First-principles data

formula & symmetry & system & functional & remark & result \\
\hline
orthorhombic LaZn$_{4}$ & Cmcm & +1.8% shear, axes [001] and [100] & SCAN+rVV10 & - & electronic density of states near the Fermi level (within about 0.2 eV) 0.517 states/eV per atom \\
cubic CuNbF$_{6}$ & Fm-3m & - & r2SCAN meta-GGA & - & elastic stiffness constant C$_{11}$ 69.3 GPa; elastic stiffness constant C$_{12}$ 40.9 GPa; elastic stiffness constant C$_{44}$ 5.3 GPa \\
trigonal Tl$_{3}$CdMn$_{2}$Cl$_{9}$ & P-3m1 & - & r²SCAN+U+rVV10 & - & m$_{e}$* (DOS) 0.39 m_0; effective DOS N$_{c}$ (T = 300 K) 6.1e+18 cm⁻³; separation between the lowest conduction band and the next one of the same spin 0.78 eV; effective mass (holes) 4.7 m_0; effective hole mass for density of states calculations 13 m_0; 300 K effective density of valence-band states N$_{V}$ 1.1e+21 cm⁻³ \\
cubic CsBH$_{4}$ & F-43m & - & PET-OMAD-S (machine-learned potential) & - & atomic volume 16 A^3/atom \\
monoclinic K$_{4}$ReO$_{4}$ & C2/m & - & r2SCAN meta-GGA & - & net magnetization 0.0 μB/atom \\
rhombohedral NdZnPO & R-3m & - & r²SCAN + SOC & - & intrinsic conductivity per unit relaxation time (σ/τ) at T = 900 K 0.0017 ×10¹⁸ per Ω m s \\
Hf4Bi3 & I-43d & - & r2SCAN meta-GGA & - & atomic volume 24 A^3/atom \\
monoclinic ZrNi$_{3}$P$_{2}$ & C2/m & - & r2SCAN meta-GGA & - & formation enthalpy -0.9 eV per atom \\
Cu2Au3Zn4 & Immm & - & r2SCAN meta-GGA & - & orbital-resolved DOS at E$_{F}$ for Cu 3d (eV⁻¹ per Cu atom) 0.097; orbital-resolved DOS at E$_{F}$ for Au 5d (eV⁻¹ per Au atom) 0.093; orbital-resolved DOS at E$_{F}$ for Zn 3d (eV⁻¹ per Zn atom) 0.006 \\
cubic MgCd$_{3}$Se$_{4}$ & P-43m & Vac$_{Cd}$, at the chemical potential limit most favorable to the defect & r²SCAN+rVV10 with HSE06 band edges & - & ΔH$_{f}$ (E$_{F}$ = E$_{VBM}$ + E$_{g}$/2) 1.92 eV \\
Nb3Cr & Fm-3m & - & WC & - & electronic density of states near the Fermi level (within about 0.4 eV) 1.244 states/eV per atom \\
glassy B$_{0.53}$P$_{0.26}$Si$_{0.21}$O$_{x}$ & - & - & r²SCAN+rVV10 & a learned potential made the glass & harmonic phonon specific heat at 500 K 1.07 J g⁻¹ K⁻¹; harmonic phonon specific heat at 600 K 1.15 J g⁻¹ K⁻¹ \\
rhombohedral AgBiTe$_{2}$ & R-3m & - & r²SCAN + SOC & The undoped crystal's own electrons and holes change the coefficient by 10 μV/K or more up to 10²⁰ per cm³ at 300 K, up to 10²⁰ at 600 K and up to 10²¹ at 900 K, and the second set's often at heavier doping and lower temperature too. Those values hang on the overlap, and on giving electrons and holes the same relaxation time. r2SCAN can close a real gap. HSE06 gives these bands a gap of 0.15 eV & intrinsic conductivity per unit relaxation time (σ/τ) at T = 300 K 8.1 ×10¹⁸ per Ω m s; intrinsic conductivity per unit relaxation time (σ/τ) at T = 600 K 22 ×10¹⁸ per Ω m s; intrinsic conductivity per unit relaxation time (σ/τ) at T = 900 K 40 ×10¹⁸ per Ω m s \\
Sr3AsN & Pm-3m & (211) surface & r2SCAN meta-GGA & - & E$_{surf}$ 0.8 J/m² \\
MnNiAs & P4/nmm & (001) surface & r2SCAN meta-GGA & - & electron work function 3.9 eV \\
monoclinic Li$_{2}$Sn(OH)$_{6}$ & P2$_{1}$/c & - & r2SCAN meta-GGA & without LO-TO splitting & top zone-centre optical mode 3627 1/cm \\